Calculated properties

With GGA-PBEsol, we obtain for BaSb2O6 (space group P-31m) a volume of the unit cell (9 atoms) of 141.7 Å³. With GFN1-xTB (tight binding), we obtain for Ga3AlP2SbAs (space group P1) a volume of the unit cell (16 atoms) of 379.2 Å³ and a volume per atom of 23.70 Å³. With BLYP+D3, we obtain for niningerite (magnesium sulphide) a volume of the unit cell (8 atoms) of 146.3 Å³. Calculations on orthorhombic VSn<sub>2</sub> (space group Fddd, no. 70) with r²SCAN yield a volume of the unit cell of 967.3 Å³ and a number of atoms in the cell of 48. Calculations on ZrFe4Al8 (space group I4/mmm) with r²SCAN yield a volume of the unit cell (26 atoms) of 366.6 Å³. With MACE-MPA-0 (machine-learned potential), we obtain for La2As (space group I4/mmm) a volume of the unit cell (12 atoms) of 343.6 Å³. Calculations on cubic ZnCo<sub>2</sub>Te<sub>4</sub> (space group Fd-3m, no. 227) with r²SCAN yield a volume of the unit cell (56 atoms) of 1294 Å³. Calculations on orthorhombic Rb<sub>2</sub>CrSe<sub>3</sub> (space group Cmcm, no. 63) with r²SCAN+U yield a volume of the unit cell of 755.5 Å³, a number of formula units Z of 4 and a volume per atom of 31.48 Å³. With LDA, we obtain for rhombohedral ScGaZnO<sub>4</sub> (space group R3m, no. 160) a volume of the unit cell (hexagonal axes) of 230.8 Å³ and a number of formula units Z of 3. With BEEF-vdW, we obtain for orthorhombic Pt<sub>5</sub>Al<sub>3</sub> (space group Pbam, no. 55) a volume of the unit cell of 240.7 Å³, a number of formula units Z of 2 and a volume per atom of 15.05 Å³. With r²SCAN+U, we obtain for triclinic MnCr<sub>2</sub>O<sub>6</sub> (space group P-1, no. 2) a volume of the unit cell of 169.6 Å³ and a number of formula units Z of 2. With GGA-PBEsol, we obtain for cubic Co<sub>5</sub>Al<sub>3</sub> (space group Im-3m, no. 229) a volume of the unit cell (16 atoms) of 177.5 Å³ and a volume per atom of 11.09 Å³. Calculations on orthorhombic BeZn<sub>4</sub>SeTe<sub>4</sub> (space group Imm2, no. 44) with r²SCAN yield a volume of the unit cell (20 atoms) of 523.3 Å³. With GGA-PBE, we obtain for trigonal Li<sub>6</sub>Al<sub>3</sub>As (space group P-3m1, no. 164) a volume of the unit cell of 325.0 Å³ and a number of atoms in the cell of 20. With PBE0, we obtain for tetragonal potassium tetrafluoroiodate (space group P4/mmm, no. 123) a volume of the unit cell of 132.4 Å³, a number of formula units Z of 1 and a volume per atom of 22.06 Å³. With r²SCAN+SOC, we obtain for monoclinic BaZnSn (space group C2/m, no. 12) a volume of the unit cell (12 atoms) of 348.8 Å³.